DFT results

| compound | symmetry | method | result |
|---|---|---|---|
| monoclinic Y₃Zn₄In₂ | #12 | DFT-r2SCAN | energy above the convex hull 33 meV/atom; E_coh per atom 3.07 eV per atom; N(E_F) 0.54 per eV per atom; γ_bare 11.52 mJ/(mol K²); density 6.44 g/cc |
| tetragonal Fe₂Co₇Al₂B₈ | #119 | r2SCAN, harmonic | r²SCAN-calculated S_vib at 298 K 308 J/(mol K); highest optical phonon frequency at the Gamma point calculated with r2SCAN without LO/TO splitting 819 1/cm; most negative vibrational frequency with the r2SCAN meta-GGA (0 if all frequencies are real) 0 1/cm; lowest Γ-point optical phonon frequency (r2SCAN, negative if imaginary) 80 1/cm; mode-averaged phonon frequency ω_avg from the r2SCAN meta-GGA 395 1/cm; zero-point energy (r2SCAN) 73.5 meV/atom |